## Li2AlIrO4 (P2/m, monoclinic), -1% biaxial strain in the (100) plane
r2SCAN meta-GGA results
remark: without LO-TO splitting
top optical phonon: 634 cm⁻¹

## HfAgAuZn (F-43m, cubic)
r2SCAN meta-GGA results
interband ε2 (3 eV): 11
interband ε2 (5 eV): 11

## Cu23Ag17 (P1, triclinic), N at an interstitial site (N(i))
r2SCAN meta-GGA results
binding energy of one added N atom: -1.24 eV
volume that one added N atom takes up: 8.1 Å³
change of the cell's net moment with one N atom added: 0.00 μB

## SnBiF5 (C2/c)
LC-ωPBE results
theoretical smallest direct gap: 8.916 eV